Computed values

formula & symmetry & functional & remark & result \\
\hline
LiTbW2O8 & P2 & DFT (r2SCAN) & - & static dielectric constant 26.4 \\
Co2Rh2CuB2 & Cmmm & DFT (r2SCAN) & the magnetic order is undecided & magnetic moment 0.00 μB/atom \\